Calculated properties

ferroelectric LiNbO3 in R3c, Ga replacing Li by DD-RSH-CAM (remark: further charges may be stable) => emission width at 300 K (hole capture at charge +1) 0.68 eV
Mg3RhCu in Cmcm by r²SCAN => absorption of a small sphere in water (400 to 700 nm) 22 μm²/μm³, absorption of a small sphere in water (700 to 1350 nm) 4.6 μm²/μm³
CuSb in P63/mmc by PBEsol => mean energy of a set of vacancies 0.71 eV
Cs2ZnPH in P21/m by r2SCAN+rVV10 => electron effective mass 0.68 m_e
Mg3NiO4 in Cmmm by r2SCAN+U => percent change of axes for 1 percent of volume (a) 0.34, percent change of axes for 1 percent of volume (b) 0.33, percent change of axes for 1 percent of volume (c) 0.33
Tm(HCO2)3 in R3m by r²SCAN => highest polar longitudinal frequency 3081 cm-1
Ba2CaS3 in P-3m1 by SevenNet-0+D3(BJ) (machine-learned potential) => volume 29 Å³/atom
C11H8ClN3O in P-1 by r2SCAN+rVV10 => distance to the next valence band 0.21 eV